Computed values

- tetragonal CsRbS in P4_2/mmc, no. 131: PBEsol+D3 unit cell volume (Z = 2) 230.4 Å³
- orthorhombic Hg2GeO4 in Fddd, no. 70: r²SCAN+U volume of the unit cell (56 atoms) 830.5 Å³
- Sc3TiSn2N2 in P3m1: vdW-DF3-opt2 unit cell volume 128.8 Å³, number of formula units Z 1
- CuIn12V3O28 in P1: DFT (r2SCAN) unit-cell volume (44 atoms) 518.3 Å³
- tetragonal La16Ni8O33 in I-4, no. 82: DFT (r2SCAN) unit cell volume 1514 Å³, number of formula units Z 2
- CuNi in P4/mmm: PET-OMat-S (machine-learned potential) unit cell volume (Z = 3) 67.41 Å³, volume per atom 11.24 Å³
- rhombohedral In2NP in R3m, no. 160: DFT (r2SCAN) volume of the unit cell (hexagonal axes) 244.6 Å³, number of atoms in the cell 12, volume per atom 20.38 Å³
- tetragonal TiVO3(PO4) in P4/n, no. 85: hybrid DFT (HSE06) unit-cell volume 543.6 Å³, number of atoms in the cell 40, volume per atom 13.59 Å³
- orthorhombic W2PtPd3 in Pmm2, no. 25: hybrid DFT (HSE06) conventional cell volume 88.64 Å³, number of atoms in the cell 6, volume per atom 14.77 Å³
- hexagonal PbHgSeTe in P6_3mc, no. 186: PBE+D3(BJ) unit cell volume 280.9 Å³, number of formula units Z 2, volume per atom 35.11 Å³
- cubic GdAlF6 in Fm-3m, no. 225: DFT-PBEsol unit cell volume (32 atoms) 519.1 Å³, volume per atom 16.22 Å³
- Mg2NiAg in Fm-3m: DFT (r2SCAN) unit cell volume (16 atoms) 253.7 Å³